DFT results

We ran DFT (r2SCAN) on SrNi₅P₃ (space group Cmcm, No. 63) and found that its energy above the convex hull is 0.0 meV atom⁻¹, its cohesive energy (E_coh) is 4.68 eV atom⁻¹, its density of states at the Fermi energy is 0.49 per eV per atom, its band value of the electronic specific heat coefficient is 10.35 mJ/(mol K²) and its mass per unit volume is 6.52 g/cc.
We ran DFT (r2SCAN) on NiPd3Au4 (space group I4/mmm) and found that its energy above the convex hull is 56 meV atom⁻¹, its cohesive energy (E_coh) is 3.87 eV atom⁻¹, its density of states at the Fermi energy is 0.56 per eV per atom, its band value of the electronic specific heat coefficient is 10.64 mJ/(mol K²), its mass per unit volume is 15.35 g/cc and its ΔE_f with SOC is -0.052 eV atom⁻¹.
We ran r2SCAN+rVV10 on ordered RuI₁.₅Cl₁.₅ (space group Pm, No. 6) and found that its energy above the convex hull is 17 meV atom⁻¹, its cohesive energy (E_coh) is 3.18 eV atom⁻¹, its density of states at the Fermi energy is 0.19 per eV per atom, its band value of the electronic specific heat coefficient is 1.80 mJ/(mol K²), its mass per unit volume is 5.08 g/cc and its ΔE_f with SOC is -0.466 eV atom⁻¹.
We ran DFT (r2SCAN) on MnAu₄Al₂ (space group I4/mmm, No. 139) and found that its energy above the convex hull is 51 meV atom⁻¹, its cohesive energy (E_coh) is 3.76 eV atom⁻¹, its density of states at the Fermi energy is 0.30 per eV per atom, its band value of the electronic specific heat coefficient is 4.90 mJ/(mol K²), its mass per unit volume is 12.23 g/cc and its ΔE_f with SOC is -0.326 eV atom⁻¹.
When La4PTe3 (space group Cmmm) is calculated with r2SCAN+rVV10, the energy above the convex hull is 6 meV atom⁻¹, the cohesive energy (E_coh) is 5.37 eV atom⁻¹, the density of states at the Fermi energy is 0.48 per eV per atom, the band value of the electronic specific heat coefficient is 9.04 mJ/(mol K²), the mass per unit volume is 6.24 g/cc and the ΔE_f with SOC is -1.871 eV atom⁻¹.
We ran DFT (r2SCAN) on La₄Ce₃YN₈ (space group R3̄m, No. 166) and found that its energy above the convex hull is 13 meV atom⁻¹, its cohesive energy (E_coh) is 6.02 eV atom⁻¹, its density of states at the Fermi energy is 0.53 per eV per atom, its band value of the electronic specific heat coefficient is 20.0 mJ/(mol K²) and its mass per unit volume is 7.15 g/cc.
We ran DFT (r2SCAN) on KCu₃F₆ (space group P1, No. 1) and found that its energy above the convex hull is 94 meV atom⁻¹, its cohesive energy (E_coh) is 3.71 eV atom⁻¹, its density of states at the Fermi energy is 0.26 per eV per atom, its band value of the electronic specific heat coefficient is 6.2 mJ/(mol K²) and its mass per unit volume is 4.37 g/cc.
We ran DFT (r2SCAN) on La2Rh3Ir2B4 (space group Fmmm) and found that its energy above the convex hull is 2 meV atom⁻¹, its cohesive energy (E_coh) is 6.54 eV atom⁻¹, its density of states at the Fermi energy is 0.34 per eV per atom, its band value of the electronic specific heat coefficient is 8.9 mJ/(mol K²), its mass per unit volume is 10.65 g/cc and its ΔE_f with SOC is -0.790 eV atom⁻¹.
When Pd₃BiTe (space group P2/m, No. 10) is calculated with DFT (r2SCAN), the energy above the convex hull is 91 meV atom⁻¹, the cohesive energy (E_coh) is 3.62 eV atom⁻¹, the density of states at the Fermi energy is 0.58 per eV per atom, the band value of the electronic specific heat coefficient is 6.90 mJ/(mol K²), the mass per unit volume is 9.98 g/cc and the ΔE_f with SOC is -0.218 eV atom⁻¹.
We ran DFT (r2SCAN) on Mn₃Al₉Ge (space group P6₃/mmc, No. 194) and found that its energy above the convex hull is 33 meV atom⁻¹, its cohesive energy (E_coh) is 3.70 eV atom⁻¹, its density of states at the Fermi energy is 0.50 per eV per atom, its band value of the electronic specific heat coefficient is 15.2 mJ/(mol K²) and its mass per unit volume is 4.18 g/cc.
We ran DFT (r2SCAN) on TiFe₄Al₃ (space group P4/mmm, No. 123) and found that its energy above the convex hull is 93 meV atom⁻¹, its cohesive energy (E_coh) is 4.46 eV atom⁻¹, its density of states at the Fermi energy is 0.43 per eV per atom, its band value of the electronic specific heat coefficient is 8.08 mJ/(mol K²) and its mass per unit volume is 5.94 g/cc.
When Ti5Nb2Mo5 (space group C2/m) is calculated with DFT (r2SCAN), the energy above the convex hull is 10 meV atom⁻¹, the cohesive energy (E_coh) is 5.47 eV atom⁻¹, the density of states at the Fermi energy is 0.96 per eV per atom, the band value of the electronic specific heat coefficient is 27.1 mJ/(mol K²) and the mass per unit volume is 7.69 g/cc.
When Y₂Sc (space group R3m, No. 160) is calculated with DFT (r2SCAN), the energy above the convex hull is 53 meV atom⁻¹, the cohesive energy (E_coh) is 4.04 eV atom⁻¹, the density of states at the Fermi energy is 0.83 per eV per atom, the band value of the electronic specific heat coefficient is 5.88 mJ/(mol K²) and the mass per unit volume is 4.04 g/cc.
When Hf₄AgAuN₂ (space group Amm2, No. 38) is calculated with DFT (r2SCAN), the energy above the convex hull is 36 meV atom⁻¹, the cohesive energy (E_coh) is 6.31 eV atom⁻¹, the density of states at the Fermi energy is 0.27 per eV per atom, the band value of the electronic specific heat coefficient is 5.12 mJ/(mol K²), the mass per unit volume is 13.99 g/cc and the ΔE_f with SOC is -1.154 eV atom⁻¹.
When Ag₇Au₃Sb (space group P3m1, No. 156) is calculated with DFT (r2SCAN), the energy above the convex hull is 117 meV atom⁻¹, the cohesive energy (E_coh) is 2.93 eV atom⁻¹, the density of states at the Fermi energy is 0.29 per eV per atom, the band value of the electronic specific heat coefficient is 7.5 mJ/(mol K²), the mass per unit volume is 11.65 g/cc and the ΔE_f with SOC is 0.060 eV atom⁻¹.
We ran DFT (r2SCAN) on HfNiGa2 (space group Cmcm) and found that its energy above the convex hull is 0.0 meV atom⁻¹, its cohesive energy (E_coh) is 4.75 eV atom⁻¹, its density of states at the Fermi energy is 0.45 per eV per atom, its band value of the electronic specific heat coefficient is 4.24 mJ/(mol K²), its mass per unit volume is 10.43 g/cc and its ΔE_f with SOC is -0.575 eV atom⁻¹.
We ran DFT (r2SCAN) on Ti₁₂PtSn₃ (space group Pmmm, No. 47) and found that its energy above the convex hull is 10 meV atom⁻¹, its cohesive energy (E_coh) is 4.90 eV atom⁻¹, its density of states at the Fermi energy is 0.76 per eV per atom, its band value of the electronic specific heat coefficient is 28.5 mJ/(mol K²), its mass per unit volume is 6.71 g/cc and its ΔE_f with SOC is -0.423 eV atom⁻¹.
We ran DFT (r2SCAN) on LuNi₂Be₃ (space group P6/mmm, No. 191) and found that its energy above the convex hull is 6 meV atom⁻¹, its cohesive energy (E_coh) is 4.55 eV atom⁻¹, its density of states at the Fermi energy is 0.45 per eV per atom, its band value of the electronic specific heat coefficient is 6.36 mJ/(mol K²) and its mass per unit volume is 7.55 g/cc.
When Zr₃Ni₂Ru (space group P4/mmm, No. 123) is calculated with DFT (r2SCAN), the energy above the convex hull is 102 meV atom⁻¹, the cohesive energy (E_coh) is 5.89 eV atom⁻¹, the density of states at the Fermi energy is 0.77 per eV per atom, the band value of the electronic specific heat coefficient is 10.92 mJ/(mol K²) and the mass per unit volume is 8.17 g/cc.
When ZnGa₃Al₂ (space group P1̄, No. 2) is calculated with DFT (r2SCAN), the energy above the convex hull is 113 meV atom⁻¹, the cohesive energy (E_coh) is 2.75 eV atom⁻¹, the density of states at the Fermi energy is 0.34 per eV per atom, the band value of the electronic specific heat coefficient is 4.86 mJ/(mol K²) and the mass per unit volume is 5.41 g/cc.
We ran DFT (r2SCAN) on NbMnGa (space group Imma) and found that its energy above the convex hull is 15 meV atom⁻¹, its cohesive energy (E_coh) is 4.48 eV atom⁻¹, its density of states at the Fermi energy is 0.34 per eV per atom, its band value of the electronic specific heat coefficient is 2.43 mJ/(mol K²) and its mass per unit volume is 7.95 g/cc.
We ran r2SCAN+rVV10 on AgSn₂TeSe₃ (space group R3̄m, No. 166) and found that its energy above the convex hull is 63 meV atom⁻¹, its cohesive energy (E_coh) is 3.25 eV atom⁻¹, its density of states at the Fermi energy is 0.42 per eV per atom, its band value of the electronic specific heat coefficient is 7.00 mJ/(mol K²), its mass per unit volume is 6.11 g/cc and its ΔE_f with SOC is -0.283 eV atom⁻¹.
When Mn₃Pd₂Au₄ (space group P1̄, No. 2) is calculated with DFT (r2SCAN), the energy above the convex hull is 45 meV atom⁻¹, the cohesive energy (E_coh) is 3.84 eV atom⁻¹, the density of states at the Fermi energy is 0.31 per eV per atom, the band value of the electronic specific heat coefficient is 6.57 mJ/(mol K²), the mass per unit volume is 13.29 g/cc and the ΔE_f with SOC is -0.344 eV atom⁻¹.
We ran DFT (r2SCAN) on CaScIn₂ (space group P4/mmm, No. 123) and found that its energy above the convex hull is 83 meV atom⁻¹, its cohesive energy (E_coh) is 3.22 eV atom⁻¹, its density of states at the Fermi energy is 0.29 per eV per atom, its band value of the electronic specific heat coefficient is 2.72 mJ/(mol K²) and its mass per unit volume is 5.28 g/cc.